{"formula": "Co3ScP2", "sg": "No. 12", "xc": "r²SCAN", "atomic volume [Å3/atom]": 12.0}
{"formula": "CdSb2", "sg": "No. 14", "xc": "r2SCAN+rVV10", "atomic volume [Å3/atom]": 35.2}
{"formula": "NpCoCa2O6", "sg": "No. 14", "xc": "r2SCAN+U", "atomic volume [Å3/atom]": 12.7}
{"formula": "HfRhPdSn", "sg": "F-43m", "xc": "r²SCAN", "atomic volume [Å3/atom]": 17.2}
{"formula": "elpasolite GaNaRb2F6", "xc": "HSE", "atomic volume [Å3/atom]": 15.2}
{"formula": "B5NPAs3", "sg": "Imm2", "xc": "HSE", "atomic volume [Å3/atom]": 11.5}
{"formula": "ordered MgS0.5Se0.5", "sg": "No. 122", "case": "(001) in-plane biaxial strain of -3%", "xc": "GGA-PBEsol", "atomic volume [Å3/atom]": 23.8}
{"formula": "PbHgMg4Se4Te2", "sg": "No. 8", "case": "(010) in-plane biaxial strain of +3%", "xc": "CHGNet 0.3.0 (machine-learned potential)", "atomic volume [Å3/atom]": 31.6}